First-principles data

At the PET-OMAD-S (machine-learned potential) level, RbI₂ [I4/mmm] shows a volume of the conventional unit cell of 566.7 Å³ and a number of formula units Z of 4. At the PET-OMat-S (machine-learned potential) level, Ag4Si [I-42m] shows a volume of the unit cell (Z = 2) of 185.5 Å³. At the DFT-r2SCAN level, AlCu₆Ni₅Mn₄ [P4/mmm] shows a cell volume V (Z = 1) of 189.6 Å³. According to DFT-r2SCAN, Ga₂PdLa [Cmcm] has a unit cell volume of 324.3 Å³ and a number of formula units Z of 4.